Simulation summary

At the r²SCAN+U level, MnO(SeO4) (C2/c) shows a ΔE to next VB (same spin) of 0.02 eV. At the r²SCAN+rVV10 level, K2SrMgBr6 (P21/c) shows an electron effective mass for density of states calculations of 0.34 m₀, a conduction band effective density of states Nc at 300 K of 5e+18 per cm³, an energy distance from the lowest conduction band to the next of 0.47 eV, a hole effective mass of 7.2 m₀, a hole DOS mass mdh of 11 m₀ and an effective DOS Nv (T = 300 K) of 9.6e+20 per cm³. According to MACE-MPA-0 (machine-learned potential), MgAuAgIn (F-43m) has a cell volume per atom of 19.1 A^3/atom. According to r2SCAN, TiRhAu (Imm2) has a shear modulus of 53.0 GPa, an E of 145 GPa, a Poisson's ratio of 0.37, a D_calc of 12.3 g/cc, a bulk modulus (K) of 180 GPa and an elastic anisotropy (universal index) of 3.0. At the r2SCAN level, Sc4SnGeN (Cmcm) shows a magnetization of 0.060 T and a spin polarization at EF of 48 %. At the r2SCAN level, Au2CuPbTe4 (Fmm2) shows an average DOS within approximately ±0.4 eV of the Fermi level of 0.517 states/eV per atom. At the r²SCAN+rVV10 level, Ga2PuBr5 (Fmmm) shows an E_f of -1.15 eV per atom. At the HSE06 level, As 3d5/2 in Ga4Sb3As (P-43m) shows a binding energy relative to the valence band maximum of 40.46 eV. According to r²SCAN+rVV10, amorphous Sb56S36Ge8 (remark: a learned potential made the glass) has a harmonic phonon specific heat at 500 K of 0.285 kJ/(kg K) and a harmonic phonon specific heat at 600 K of 0.287 kJ/(kg K). According to r²SCAN shifted to the HSE06 gap, DyErCu2O2Se2 (P4mm) has a static refractive index n(0) of 2.59, a high-frequency dielectric constant of 6.70, a RI at 589 nm of 2.77, a birefringence in the long-wavelength limit of 0.081, a birefringence (λ = 589 nm) of 0.139 and a photon energy hν at the 1 per micron onset of direct absorption of 2.42 eV. At the r²SCAN+rVV10 level, a neutral indium monovacancy in BiInTe (Pnma) (In-rich) shows a ΔEf of 2.14 eV. At the r2SCAN level, Sc6SnSe5 (C2/m) shows a L* value of 68, a redness (a*) of -3, a CIE 1976 b* coordinate of 2 and a C*ab of 4.